crystal  symmetry  system  method  remark  result
tetragonal CaRu2As2  I4/mmm  -  r2SCAN+SOC  The undoped crystal's own electrons and holes change the coefficient by 10 μV/K or more up to 10²¹ per cm³ at 300 K, up to 10²¹ at 600 K and up to 10²¹ at 900 K, and the second set's often at heavier doping and lower temperature too. Those values, of which some even have their sign reversed, hang on the overlap, and on giving electrons and holes the same relaxation time. r2SCAN can close a real gap. HSE06 gives these bands no gap  undoped conductivity over relaxation time (300 K) 300 ×10¹⁸ per Ω m s; undoped conductivity over relaxation time (600 K) 300 ×10¹⁸ per Ω m s; undoped conductivity over relaxation time (900 K) 300 ×10¹⁸ per Ω m s
rhombohedral Pb2ZrTiO6  R3m  substitutional cerium impurity at the lead site, Wyckoff position 3a (0, 0, 0.5)  r2SCAN with HSE06 band edges  further charges may be stable  emission width at 300 K (electron capture at charge +2) 0.57 eV
monoclinic Y5Se5S2  C2/m  -  r2SCAN+rVV10  -  bulk modulus 76 GPa
orthorhombic Y2Sc3Pd4Si6  Immm  -  r²SCAN  -  states at the Fermi level 0.29 per eV per atom
rhombohedral CaScO2  R-3m  (01-12)-oriented surface  r²SCAN  -  surface energy 0.8 J/m²
LiNbO3-type MgTiO3  R3c  N on O's site  r2SCAN with HSE06 band edges  -  zero phonon line (electron capture at charge 0) 2.93 eV; relaxation energy (electron capture at charge 0) 1.06 eV; mean phonon energy (electron capture at charge 0) 66 meV; lower bound on the Huang Rhys factor (electron capture at charge 0) 16.1; classical barrier to nonradiative capture (electron capture at charge 0) 0.82 eV; emission peak if radiative (electron capture at charge 0) 1.86 eV
CeNbO4  I41/a  -  PBEsol+SOC  -  density of states within about 0.4 eV of the Fermi level 1.274 states/eV per atom; largest spin moment on one atom 0.786 μB; largest orbital moment on one atom, in size 0.912 μB
rhombohedral Mn2GaCr3S8  R-3m  -  r²SCAN  -  electron density of states mass 0.55 m_e; effective density of conduction states at 300 K 1e+19 per cm³; distance to the next conduction band of its spin 0.56 eV; hole mass 2.4 m_e; hole density of states mass 4.0 m_e; effective density of valence states at 300 K 2e+20 per cm³